First-principles data

Q: What does vdW-DF-cx give for Pd4Ni2Pt3 (Fmm2, No. 42) (remark: doubtful: it includes the strain energy of another functional's geometry)?
A: The mixing energy relative to Pd4Ni5 and Pd4Pt5 in the I4/mmm structure is -15.30 meV per atom.